The In self-interstitial (In_i) in normal spinel MgIn2S4 was studied in HSE06 hybrid DFT (remark: further charges may be stable), where its charge-state transition level (3+/2+) referenced to the VBM equals 1.44 eV, its charge-state transition level (3+/2+) under the CBM equals 1.31 eV, its charge-state transition level (2+/+) referenced to the VBM equals 1.55 eV, its charge-state transition level (2+/+) under the CBM equals 1.20 eV, its charge-state transition level (+/0) referenced to the VBM equals 2.70 eV and its charge-state transition level (+/0) under the CBM equals 0.05 eV.
Within GGA-PBEsol, ZrCd [P4/nmm] is found to have a V/N of 21.0 Å³ per atom.